{"compound": "hexagonal Rh2B3 (rhodium boride)", "space_group": "No. 194", "method": "LDA", "unit cell volume (10 atoms) [Å³]": 94.69}
{"compound": "WSeTe", "space_group": "Pm", "method": "HSE06+D3(BJ)", "unit cell volume (Z = 2) [Å³]": 128.3, "volume per atom [Å³]": 21.39}
{"compound": "monoclinic RbFePuS3 (rubidium iron plutonium sulfide)", "space_group": "No. 11", "method": "r2SCAN+rVV10", "volume of the unit cell [Å³]": 321.5, "number of formula units Z": 2}
{"compound": "CsKMg2Sb2", "space_group": "P4mm", "method": "BEEF-vdW", "unit cell volume [Å³]": 217.3, "number of formula units Z": 1}
{"compound": "rhombohedral MgZnSe2 (magnesium zinc selenide)", "space_group": "No. 166", "method": "PBEsol", "unit cell volume (hexagonal axes, 12 atoms) [Å³]": 231.7}
{"compound": "TaCu3Zn2", "space_group": "P4/mmm", "method": "PBEsol", "unit cell volume [Å³]": 78.37, "number of formula units Z": 1, "volume per atom [Å³]": 13.06}
{"compound": "Cr6PdGa4", "space_group": "P4/mmm", "method": "r2SCAN", "cell volume (22 atoms) [Å³]": 302.9, "volume per atom [Å³]": 13.77}
{"compound": "6R-CaSi2", "space_group": "R-3m", "method": "PET-MAD-S 1.6 (machine-learned potential)", "cell volume (hexagonal axes) [Å³]": 393.5, "number of formula units Z": 6}